crystal	symmetry	theory	result
tetragonal Sc₃As₂	P4/m	r2SCAN	elastic constant C11 159 GPa; elastic constant C12 58.6 GPa; elastic constant C13 48.7 GPa; elastic constant C33 136 GPa; elastic constant C44 48.0 GPa; elastic constant C66 52.1 GPa
SrVF6	P-1	r²SCAN+U	elastic constant C11 69.0 GPa; elastic constant C12 44.1 GPa; elastic constant C13 37.6 GPa; elastic constant C22 75.5 GPa; elastic constant C23 33.3 GPa; elastic constant C33 77.1 GPa
Pd3Ag5	Cmmm	r2SCAN	elastic constant C11 154 GPa; elastic constant C12 123 GPa; elastic constant C13 120 GPa; elastic constant C22 159 GPa; elastic constant C23 106 GPa; elastic constant C33 160 GPa
orthorhombic InSr₁₁Sb₉	Iba2	r²SCAN+rVV10	elastic constant C11 72.5 GPa; elastic constant C12 19.9 GPa; elastic constant C13 17.9 GPa; elastic constant C22 55.4 GPa; elastic constant C23 22.6 GPa; elastic constant C33 70.5 GPa
monoclinic Lu₂Si₂O₇	P2₁/c	r2SCAN	elastic constant C46 -31.6 GPa
triclinic C₇H₉ClN₄O₄S	P1̄	r²SCAN+rVV10	elastic constant C44 11.7 GPa; elastic constant C55 8.0 GPa; elastic constant C66 5.3 GPa; elastic constant C14 -1.9 GPa; elastic constant C15 1.2 GPa; elastic constant C16 0.1 GPa
trigonal CrHfAs₂	P3̄m1	r2SCAN	elastic constant C11 175 GPa; elastic constant C12 62.1 GPa; elastic constant C13 72.8 GPa; elastic constant C33 189 GPa; elastic constant C44 102 GPa; elastic constant C14 -2.6 GPa
tetragonal Zn₈Ir₄Mg	I4/mmm	r2SCAN	elastic constant C11 257 GPa; elastic constant C12 33.9 GPa; elastic constant C13 93.4 GPa; elastic constant C33 296 GPa; elastic constant C44 70.5 GPa; elastic constant C66 14.4 GPa